First-principles data

With r²SCAN, with HSE06's ε∞, we obtain for TaTi$_{6}$Gd$_{9}$O$_{28}$ (space group P1, No. 1) a top of the phonon spectrum at Γ with the LO–TO correction applied of 853 cm^-1 and a largest principal refractive index of 2.19.